First-principles data

## Ge in place of Si at the interface of SiO2 on Si(001), abrupt model, 1.69×10¹⁴ per cm²
DFT-r2SCAN results
remark: energies inside the oxide are probably several eV too high; an idealized interface; this method failed its lab check
ΔE vs. main interface site (Si site, Si interior): 0.06 eV
substitutional dopant energy in the sixth silicon atomic layer from the interface, referenced to the primary interface site: 0.06 eV
substitutional impurity energy in the third atomic plane of silicon, referenced to the principal interface site: 0.06 eV
solute energy relative to the main interface site (Si site, second atomic layer on the Si side): 0.00 eV
energy with respect to the main interfacial site when replacing Si in the first atomic layer of silicon: 1.63 eV
energy at the O site in bulk SiO2 relative to the main interface site: 2.76 eV

## C_Ge or C_Si at the Si0.75Ge0.25/Si(110) interface, 1.19×10¹⁴/cm²
DFT-HSE06 results
remark: the alloy is an ordered stand-in
ΔE vs. main interface site (Si site, Si interior): 0.07 eV
solute energy relative to the main interface site (Si site, second atomic layer on the Si side): 0.01 eV
energy with respect to the main interfacial site when replacing Si in the first atomic layer of silicon: 0.00 eV
energy at the Ge site in bulk Si0.75Ge0.25 relative to the main interface site: 0.03 eV

## Bi_Si substitutional impurity at the CoSi2(001)∥Si(001) interface, half-monolayer Co structure, 1.69×10¹⁴/cm²
DFT-r2SCAN results
remark: the contact is strongly strained; an idealized interface; this method failed its lab check
energy at the Si site in bulk CoSi2 relative to the main interface site: 2.41 eV